Computed values

| formula | space group | case | theory | remark | result |
|---|---|---|---|---|---|
| VPd3Pt4 | C2/m | - | r2SCAN | - | states at the Fermi level 0.84 per eV per atom |
| AgCuTiTe3 | C2/m | CB electrons | r2SCAN + SOC | The undoped crystal's own electrons and holes change the coefficient by 10 μV/K or more up to 10¹⁹ per cm³ at 300 K, up to 10²⁰ at 600 K and up to 10²¹ at 900 K, and the second set's often at heavier doping and lower temperature too. Those values, of which some even have their sign reversed, hang on the gap, and on giving electrons and holes the same relaxation time. r2SCAN usually makes a gap too narrow. HSE06 gives these bands a gap of 0.46 eV | highest power factor over relaxation time (300 K) 11 ×10¹⁰ W/(m K² s); highest power factor over relaxation time (600 K) 14 ×10¹⁰ W/(m K² s); highest power factor over relaxation time (900 K) 11 ×10¹⁰ W/(m K² s) |
| BaCO3 (101) with a c-BN (110) overlayer | - | - | r2SCAN+rVV10 | - | work of separation 0.868 J/m²; shortest distance across 1.58 Å; interface dipole 2.85 eV |
| CsLa(CO3)2 | C2/c | - | r2SCAN shifted to the HSE06 gap | - | refractive index at long wavelengths 1.66; electronic permittivity 2.76; refractive index at 589 nm 1.68; birefringence at long wavelengths 0.102; birefringence at 589 nm 0.107; Abbe number 55 |
| Be2CdZn3Te6 | P3m1 | applied [1-100]–[11-20] shear of +4.5% | PBEsol | doubtful | mean electronic relative permittivity 8.541; long-wavelength refractive index (mean over directions) 2.923 |
| Pb5S2I6 | C2/m | - | r2SCAN+rVV10 shifted to the HSE06 gap | - | refractive index at 589 nm (at 17° from c) 2.85; refractive index at 589 nm (at 25° from a) 2.90; refractive index at 589 nm (along b) 3.00 |
| Mg2ZrPd3 | P4/mmm | - | r2SCAN | - | states at the Fermi level 0.45 per eV per atom |
| La3RhAl3Ge2 | P-62m | - | r2SCAN | - | permittivity at 633 nm (ε1) 11; permittivity at 633 nm (ε2) 24 |
| Li6Eu5Sn9 | Cmcm | - | r2SCAN | - | resistivity times mean free path along worst axis 182 ×10⁻¹⁶ Ω m²; spin polarisation of current -16 % |
| Cs2P | P-1 | - | r2SCAN+rVV10 | - | magnetic moment 0.20 μB per atom |
| VNi6Pd | P4/mmm | - | r2SCAN | - | formation energy -0.06 eV per atom |
| Zr2CoNi | P-1 | - | r2SCAN | - | electrons per atom (filled shells, Zr 4d) 3.2; band centre from the Fermi level (filled shells, Zr 4d) -2.24 eV; electrons per atom (filled shells, Co 3d) 7.9; band centre from the Fermi level (filled shells, Co 3d) -1.94 eV; electrons per atom (filled shells, Ni 3d) 8.8; band centre from the Fermi level (filled shells, Ni 3d) -2.29 eV |
| Nb2IrZn | P4/mmm | - | WC | - | density of states within about 0.2 eV of the Fermi level 0.783 states/eV per atom; mean Fermi velocity 4.434 10⁵ m/s |
| Y2ZrN2S2 | P2_1/m | - | r2SCAN+rVV10 | - | magnetic moment 0.00 μB per atom |
| CsRbIn2Cl4 | P2/m | - | r2SCAN+rVV10 | - | energy above hull 126 meV/atom; cohesive energy 3.11 eV/atom; density 3.50 g/cm³ |
| CsLiSe | P-6m2 | - | MACE-MPA-0 (machine-learned potential) | - | bulk modulus 19 GPa |
| Cs2K2TeO5 | P4_2/mnm | - | r2SCAN | - | electron Frohlich coupling 3.71; electron polaron binding 118 meV; electron polaron mass 1.1 m_e; hole Frohlich coupling 23.7; mean longitudinal polar phonon 30 meV |
| BaAg2SiS4 | I222 | - | r2SCAN | - | largest shear thickness coupling k2 0.3 %; largest clamped film e31f 0.19 C/m²; largest harvesting figure 0.31 GPa |
| CoPt4Cu2 | Cmmm | - | r2SCAN | - | site moments (Co) 2.28 μB |
| GaSnAsO6 | P-31c | at T = 600 K | r2SCAN | - | lattice thermal conductivity 10 W/(m K); isotopically pure lattice thermal conductivity 10 W/(m K); lattice thermal conductivity in 100 nm grains 6.8 W/(m K); lattice thermal diffusivity 2.7 mm²/s; isochoric heat capacity 3.68 MJ/(m³ K); heat capacity weighted anharmonic linewidth percent of frequency 2.3 |
| CrCo5As | P4/mmm | - | r2SCAN + SOC | - | orbital moments (spins along c, Cr) -0.006 μB; orbital moments (spins along a, Cr) 0.001 μB |
| Ti6N | Cmmm | - | PBEsol | - | elastic Debye temperature 550.6 K |
| Mg4Pd5Sn | P4/mmm | Mössbauer signal from 119Sn nuclei | r2SCAN | - | isomer shift against CaSnO3 or SnO2 (Sn) 1.75 mm/s; quadrupole splitting (Sn) 0.75 mm/s; field gradient Vzz (Sn) -9.00 ×10²¹ V/m²; field gradient's asymmetry (Sn) 0.00 |
| SrUO4 (01-12) with a Pd3Te2 (110) overlayer | - | - | r2SCAN+rVV10 | - | shortest distance across 2.17 Å; interface dipole 0.70 eV |
| HfVS4 | C2/m | - | r2SCAN+rVV10 | - | site moments (V) 1.14 μB |
| Sr2NiCuN | P4/mmm | - | r2SCAN | - | interband ε2 (3 eV) 7.5; interband ε2 (5 eV) 3.1 |
| Li5NbO5 | C2/m | - | HSE06 | - | calculated least direct gap 4.77 eV; calculated band gap with spin-orbit coupling 4.63 eV |
| NaTiNbSe4 | Cm | - | r2SCAN | - | states at the Fermi level 0.24 per eV per atom |
| Pr3NS3(101) surface | Pnma | outermost layer a half layer of S, subsurface a half layer of S and Pr | r2SCAN | - | outer atoms move out from slab middle (S) 0.04 Å |
| CrU2S6 | P2_1/c | - | r2SCAN | - | states at Fermi level with spin-orbit coupling 0.42 per eV per atom |
| BaAgIn3 | Cmcm | - | r2SCAN | - | states at the Fermi level per eV per atom of its element (Ba 5d) 0.52; states at the Fermi level per eV per atom of its element (Ag 4d) 0.052; states at the Fermi level per eV per atom of its element (In 5s) 0.060; states at the Fermi level per eV per atom of its element (In 5p) 0.41 |
| NiAs-type TiSe | P63/mmc | - | r2SCAN | - | elastic constant (C11) 129 GPa; elastic constant (C12) 22.1 GPa; elastic constant (C13) 63.3 GPa; elastic constant (C33) 217 GPa; elastic constant (C44) 105 GPa |